Simulation summary

Within r2SCAN with HSE06 band edges, the point defect H_{i} in RhSbSe (P2_13, No. 198) is found to have a transition level above valence band (+1/0) of 1.14 eV and a transition level below conduction band (+1/0) of 0.05 eV.

Within r2SCAN with HSE06 band edges, the point defect Sb_{Ge} in stannite-type Cu2ZnGeSe4 is found to have a transition level above valence band (+1/0) of 0.50 eV and a transition level below conduction band (+1/0) of 0.30 eV.

The point defect Vac_{Ag} in La3AgSiS7 (P6_3, No. 173) was studied in HSE06, where its transition level above valence band (+1/0) equals 0.45 eV, its transition level below conduction band (+1/0) equals 2.35 eV, its transition level above valence band (0/-1) equals 0.73 eV and its transition level below conduction band (0/-1) equals 2.07 eV.

Within HSE06, interstitial H in InAl7N8 (Cm) is found to have a transition level above valence band (+1/-1) of 3.22 eV and a transition level below conduction band (+1/-1) of 1.33 eV.

Within DD-RSH-CAM, the point defect Br_{S} in InSbS (C2/m, No. 12) (remark: further charges may be stable) is found to have a transition level above valence band (+1/-1) of 1.31 eV.

The point defect C_{O} in SiO2 (I-42d, No. 122) was studied in HSE06, where its transition level above valence band (+2/+1) equals 0.51 eV, its transition level below conduction band (+2/+1) equals 7.20 eV, its transition level above valence band (+1/0) equals 1.33 eV, its transition level below conduction band (+1/0) equals 6.38 eV, its transition level above valence band (0/-1) equals 5.43 eV and its transition level below conduction band (0/-1) equals 2.28 eV.

Within PBE0, Al on Zr's site next to La on Hf's site in HfZrO4 (Pc) (an ordered alloy) (remark: the host may rearrange around Al_Zr–La_Hf(+1); the host may rearrange around Al_Zr–La_Hf(0)) is found to have a transition level above valence band (+1/0) of 0.97 eV.

The point defect F_{O} in yavapaiite-type BaGe(PO4)2 (site 4i at 0.32 0 0.88) was studied in r2SCAN with HSE06 band edges, where its transition level above valence band (+1/-1) equals 4.28 eV and its transition level below conduction band (+1/-1) equals 2.26 eV.

The point defect Vac_{S} in Ge2P2S6 (Pc, No. 7) (site 2a at 0.97 0.23 0.55) was studied in DD-RSH-CAM (remark: further charges may be stable), where its transition level above valence band (-1/-2) equals 2.71 eV and its transition level below conduction band (-1/-2) equals 0.49 eV.

Within HSE06, the point defect Mg_{Cu} in chalcopyrite CuGaS2 (remark: further charges may be stable) is found to have a transition level above valence band (+1/0) of 2.12 eV and a transition level below conduction band (+1/0) of 0.03 eV.

K vacancy in K2Ca6Si4O15 (P2/c) was studied in r2SCAN with HSE06 band edges (remark: further charges may be stable), where its transition level above valence band (0/-1) equals 1.51 eV and its transition level below conduction band (0/-1) equals 5.14 eV.

Sb on Te's site in Cs2Te3 (Cmc21) (site 4a at 0 0.28 0.65) was studied in DD-RSH-CAM, where its transition level above valence band (+1/0) equals 0.31 eV, its transition level below conduction band (+1/0) equals 1.11 eV, its transition level above valence band (0/-1) equals 1.33 eV and its transition level below conduction band (0/-1) equals 0.09 eV.